Computed values

r2SCAN gives Mg(OH)F (magnesium hydroxide fluoride) (space group Pnma) a formation energy of -2.62 eV per atom.

PET-OMAD-S (machine-learned potential) predicts that Cd₂SSe (space group P3m1) has a formation energy of -0.59 eV per atom.

r2SCAN predicts that BaCo₂P₂ (space group I4/mmm) has a formation energy of -0.86 eV per atom.

r2SCAN+U predicts that Sr₅La₂Mn₂O₁₀ (space group I4/mmm) has a formation energy of -2.91 eV per atom.

r2SCAN+rVV10 gives LaAuSn (space group P6₃mc) a formation energy of -0.96 eV per atom.

r2SCAN gives Y₂Th₂FeC₃ (space group Immm) a formation energy of -0.34 eV per atom.

r2SCAN gives Rb₄Au₅ (space group C2/m) a formation energy of -0.30 eV per atom.

r2SCAN gives AuSbI4 (space group C2/m) a formation energy of -0.25 eV per atom.

PBEsol gives SnGeSSe (space group R3m) a formation energy of -0.35 eV per atom.

r2SCAN gives Na₂CuTaS₄ (space group I-42m) a formation energy of -1.07 eV per atom.

r2SCAN gives ThPtSb (space group P63mc) a formation energy of -1.15 eV per atom.

r2SCAN gives IrCuAl2 (space group P-6m2) (remark: doubtful: it includes the strain energy of another functional's geometry) a formation energy of -0.39 eV per atom.

r2SCAN+rVV10 gives AgTiVSe₄ (space group P2/m) a formation energy of -0.91 eV per atom.

r2SCAN gives NaTaN₂ (space group Cm) a formation energy of -1.12 eV per atom.

r2SCAN+rVV10 predicts that RuOsGe3 (space group Pnc2) has a formation energy of -0.21 eV per atom.

r2SCAN predicts that PbZn₂O₄ (space group Imma) has a formation energy of -1.32 eV per atom.